Computed values

Within r2SCAN, a (102) slab of pentaniobium trisilicide (space group No. 140) is found to have a work function of 4.14 eV. The (111) surface of Ti2VW (space group Fm-3m) was studied in r2SCAN+rVV10, where its work function equals 3.93 eV. A (0001) slab of In3Sr9O2 (space group No. 164) (In termination above 3 Sr) was studied in r2SCAN, where its work function equals 3.29 eV. Within r2SCAN, a (0001) film of Fe2Ru2V3 (film thickness ~12 Å, plane indexed on the ordered lattice, Co replacing the outermost Fe atoms) (remark: doubtful) is found to have a work function of 4.71 eV.